Calculated properties

When ordered Mg0.5Zn0.5Sb2 (space group Pc, monoclinic) (temperature: 900, bands: hse06, carriers: holes, doping: 19) is calculated with AMSET without the carriers' screening of phonons (r2SCAN's bands fitted to HSE06's, with spin-orbit coupling), the polar optical phonon scattering rate of holes in the pure crystal at 900 K is 57.7 per ps and the Seebeck coefficient calculated with AMSET at 900 K and a hole concentration of 10¹⁹ cm⁻³ is 476 μV/K.